Computed values

* cubic Mn3Ga (space group Fm-3m): r2SCAN meta-GGA (remark: doubtful) volume of the conventional unit cell 233.5 Å³, number of formula units Z 4
* Sr2Rh3Ir2B4 (space group Fmmm): r2SCAN meta-GGA cell volume V 633.6 Å³, number of formula units Z 4
* ordered Cd₀.₄Hg₀.₄Zn₀.₂S (space group R3m, rhombohedral): r2SCAN+rVV10 unit cell volume (hexagonal axes) 721.9 Å³, number of atoms in the cell 30
* Ra2BiTaO6 (space group I4/m): r2SCAN meta-GGA unit cell volume (Z = 2) 326.4 Å³, volume per atom 16.32 Å³
* SnZnTe₂ (space group P3m1, trigonal): PBEsol+D3(BJ) cell volume 241.4 Å³, number of formula units Z 2
* Tl₂SCl₆ (space group Fm3̄m, cubic): DFT (PBEsol) cell volume V (Z = 4) 889.7 Å³, volume per atom 24.71 Å³
* Cd2Mg4S3Se3 (space group P3m1): HSE12s volume of the unit cell 302.0 Å³, number of formula units Z 1, volume per atom 25.16 Å³
* Sc₂V₂C₃ (space group C2/m, monoclinic): r2SCAN meta-GGA unit-cell volume 172.8 Å³, number of formula units Z 2, volume per atom 12.34 Å³
* Sc₃O₄ (space group Cmcm, orthorhombic): r2SCAN meta-GGA unit cell volume 310.0 Å³, number of formula units Z 4
* KTlSr₂Br₆ (space group R3, rhombohedral): PET-MAD-S 1.6 (machine-learned potential) volume of the unit cell (hexagonal axes, 30 atoms) 1175 Å³
* EuZnSi (space group Immm): DFT (PBEsol) conventional cell volume 246.6 Å³, number of formula units Z 4
* CaCuO₂ (space group Pmmn, orthorhombic): optB88-vdW (remark: doubtful: it relaxed to a cell whose proportions differ from the given one's by over 8%) volume of the conventional unit cell 94.00 Å³, number of formula units Z 2, volume per atom 11.75 Å³
* B1 TaC: optB88-vdW unit cell volume 89.25 Å³, number of atoms in the cell 8, volume per atom 11.16 Å³
* BaZrPt (space group P4/nmm): optB88-vdW conventional cell volume 172.1 Å³, number of formula units Z 2
* Li7Sc7Al6 (space group P4/mmm): DFT (PBEsol) unit cell volume 385.4 Å³, number of atoms in the cell 20, volume per atom 19.27 Å³
* BaSiTe₃ (space group P1̄, triclinic): DFT (PBEsol) conventional cell volume 348.3 Å³, number of atoms in the cell 10
* Mg₂Cd₃ZnSe₆ (space group P4̄m2, tetragonal): vdW-DF3-opt1 volume of the conventional unit cell 315.1 Å³, number of formula units Z 1
* Ti₂Ru₂In (space group P4/mbm, tetragonal): DFT (PBEsol) cell volume 159.4 Å³, number of atoms in the cell 10
* LiBi3O6 (space group P21/c): r2SCAN+D4 cell volume V (20 atoms) 269.0 Å³
* ScMn₂Ge₄ (space group I4/mmm, tetragonal): MACE-MPA-0 (machine-learned potential) conventional cell volume 227.9 Å³, number of formula units Z 2
* MoS (space group P6₃/mmc, hexagonal): MACE-MPA-0 (machine-learned potential) cell volume V 58.20 Å³, number of atoms in the cell 4
* Cu₂BeSnTe₄ (space group I4̄2m, tetragonal): r2SCAN meta-GGA cell volume V (Z = 2) 432.5 Å³, volume per atom 27.03 Å³
* CuHgBeAlTe4 (space group I-4): r2SCAN meta-GGA unit cell volume 445.9 Å³, number of atoms in the cell 16
* LiBeAs (space group P4/nmm, tetragonal): SevenNet-l3i5 (machine-learned potential) unit-cell volume 87.27 Å³, number of formula units Z 2